Simulation summary

Formula & Symmetry & Method & Electron eff. mass (ab plane) [m_e] & Electron effective mass along c [m_e] \\
\hline
trigonal Cs₂SnO₁₂H₆ (caesium hexahydroperoxostannate) & #147 & r2SCAN+rVV10 & 2.5 & 1.6 \\